DFT results

Within rev-vdW-DF2, α-La2S3 is found to have a longitudinal sound speed of 4.95 km s⁻¹, a shear sound velocity of 2.68 km s⁻¹ and a T_Debye of 305 K. Experimentally, La2S3 (Pnma) has a Debye temperature of 317 K (α).